Simulation summary

monoclinic FeNaK2H6 in C2/c by DFT-r2SCAN → energy above the convex hull 0.0 meV per atom, crystal binding energy relative to isolated atoms 2.36 eV per atom, calculated density 2.19 g/cc
Zn2InSbO6 in C2/c by DFT-r2SCAN → energy above the convex hull 91 meV per atom, crystal binding energy relative to isolated atoms 4.09 eV per atom, calculated density 5.73 g/cc, spin-orbit-corrected formation energy per atom -1.593 eV per atom
olivine-type MgCaGeO4 by DFT-r2SCAN → energy above the convex hull 0.0 meV per atom, crystal binding energy relative to isolated atoms 5.40 eV per atom, calculated density 3.73 g/cc
monoclinic Ga2Ca2GeO7 in P2_1 by DFT-r2SCAN → energy above the convex hull 23 meV per atom, crystal binding energy relative to isolated atoms 5.29 eV per atom, calculated density 4.16 g/cc
monoclinic Y5As2O10Cl in C2/m by DFT-r2SCAN → energy above the convex hull 0.0 meV per atom, crystal binding energy relative to isolated atoms 6.26 eV per atom, calculated density 5.05 g/cc
rhombohedral iridium(III) sulfate in R-3 by DFT-r2SCAN → energy above the convex hull 0.0 meV per atom, crystal binding energy relative to isolated atoms 4.46 eV per atom, calculated density 5.22 g/cc, spin-orbit-corrected formation energy per atom -1.106 eV per atom
monoclinic C2H5FeN2O2S in P2_1/c by r²SCAN+rVV10 → energy above the convex hull 447 meV per atom, crystal binding energy relative to isolated atoms 4.10 eV per atom, calculated density 2.03 g/cc
triclinic NbCs3F6 in P-1 by DFT-r2SCAN → energy above the convex hull 40 meV per atom, crystal binding energy relative to isolated atoms 4.41 eV per atom, calculated density 4.49 g/cc
rhombohedral ZnMgLi2F6 in R3 by DFT-r2SCAN → energy above the convex hull 11 meV per atom, crystal binding energy relative to isolated atoms 4.35 eV per atom, calculated density 3.60 g/cc
monoclinic ordered Ba0.2Sr0.3Ca0.5 in C2/c by DFT-r2SCAN → energy above the convex hull 42 meV per atom, crystal binding energy relative to isolated atoms 1.95 eV per atom, calculated density 2.35 g/cc
Cs2MgZnCl6 in R-3m by r²SCAN+rVV10 → energy above the convex hull 15 meV per atom, crystal binding energy relative to isolated atoms 3.39 eV per atom, calculated density 3.63 g/cc
monoclinic Sc5RbTe8 in C2/m by r²SCAN+rVV10 → energy above the convex hull 0.0 meV per atom, crystal binding energy relative to isolated atoms 4.46 eV per atom, calculated density 5.03 g/cc, spin-orbit-corrected formation energy per atom -1.460 eV per atom
Rb2MnSnTe4 in Fddd by r²SCAN+rVV10 → energy above the convex hull 27 meV per atom, crystal binding energy relative to isolated atoms 3.09 eV per atom, calculated density 4.57 g/cc, spin-orbit-corrected formation energy per atom -0.762 eV per atom
NaSr2YF8 in I-4m2 by DFT-r2SCAN → energy above the convex hull 21 meV per atom, crystal binding energy relative to isolated atoms 5.42 eV per atom, calculated density 4.12 g/cc
orthorhombic AuLaBaTe3 in Cmcm by r²SCAN+rVV10 → energy above the convex hull 0.0 meV per atom, crystal binding energy relative to isolated atoms 4.49 eV per atom, calculated density 7.06 g/cc, spin-orbit-corrected formation energy per atom -1.519 eV per atom
monoclinic ZrUK2S6 in P2_1/c by r²SCAN+rVV10 → energy above the convex hull 75 meV per atom, crystal binding energy relative to isolated atoms 4.78 eV per atom, calculated density 3.96 g/cc, spin-orbit-corrected formation energy per atom -1.564 eV per atom